Simulation summary

BaPtSn3 (space group I4mm, #107) by RPBE -> ΔE_CO* (RPBE) -0.93 eV
a-AlLaMgON (23.5 at.% Al, 9.8 at.% La, 9.4 at.% Mg, 53.3 at.% O and 4 at.% N) by r2SCAN+rVV10 (remark: a learned potential made the glass) -> ρ 4.065 g cm⁻³, elastic modulus 118 GPa, ⟨CN_cation⟩ 4.95, average bond distance 2.079 angstrom, per-atom formation energy -3.15 eV atom⁻¹